First-principles data

## MnPt₁₂Zn₃ [P4/mmm]
DFT-r2SCAN results
remark: metallic, and in good metals electrons carry most of the heat
bulk/shear modulus ratio: 2.91
longitudinal sound velocity vL: 4.33 km/s
transverse sound velocity: 2.10 km/s
average speed of sound: 2.36 km/s
Debye temperature (ΘD): 286 K
minimum lattice thermal conductivity: 0.79 W/m·K

## MgNbRuIn [F4̄3m]
DFT-r2SCAN results
bulk/shear modulus ratio: 3.05
longitudinal sound velocity vL: 5.17 km/s
transverse sound velocity: 2.47 km/s
average speed of sound: 2.77 km/s
Debye temperature (ΘD): 322 K
minimum lattice thermal conductivity: 0.86 W/m·K

## PrCuSi [P6₃/mmc]
DFT-r2SCAN results
remark: metallic, and in good metals electrons carry most of the heat
bulk/shear modulus ratio: 1.80
longitudinal sound velocity vL: 5.09 km/s
transverse sound velocity: 2.87 km/s
average speed of sound: 3.20 km/s
Debye temperature (ΘD): 346 K
minimum lattice thermal conductivity: 0.80 W/m·K

## La₄BiTe₃ [I4/mmm]
r²SCAN+rVV10 results
remark: metallic, and in good metals electrons carry most of the heat
bulk/shear modulus ratio: 2.08
longitudinal sound velocity vL: 3.73 km/s
transverse sound velocity: 2.02 km/s
average speed of sound: 2.26 km/s
Debye temperature (ΘD): 207 K
minimum lattice thermal conductivity: 0.41 W/m·K

## LaCo₂Ga₉ [P6/mmm]
DFT-r2SCAN results
remark: metallic, and in good metals electrons carry most of the heat
bulk/shear modulus ratio: 2.37
longitudinal sound velocity vL: 4.57 km/s
transverse sound velocity: 2.38 km/s
average speed of sound: 2.66 km/s
Debye temperature (ΘD): 309 K
minimum lattice thermal conductivity: 0.79 W/m·K

## NiGaTe [R3̄m]
r²SCAN+rVV10 results
remark: metallic, and in good metals electrons carry most of the heat
bulk/shear modulus ratio: 2.32
longitudinal sound velocity vL: 3.39 km/s
transverse sound velocity: 1.77 km/s
average speed of sound: 1.98 km/s
Debye temperature (ΘD): 220 K
minimum lattice thermal conductivity: 0.54 W/m·K

## Ag₅(AsO₄)Se [P4/nmm]
DFT-r2SCAN results
bulk/shear modulus ratio: 3.22
longitudinal sound velocity vL: 3.62 km/s
transverse sound velocity: 1.69 km/s
average speed of sound: 1.91 km/s
Debye temperature (ΘD): 224 K
minimum lattice thermal conductivity: 0.61 W/m·K

## Sr₄Pt₂Zn₃ [C2/m]
DFT-r2SCAN results
remark: metallic, and in good metals electrons carry most of the heat
bulk/shear modulus ratio: 1.98
longitudinal sound velocity vL: 3.00 km/s
transverse sound velocity: 1.65 km/s
average speed of sound: 1.84 km/s
Debye temperature (ΘD): 182 K
minimum lattice thermal conductivity: 0.39 W/m·K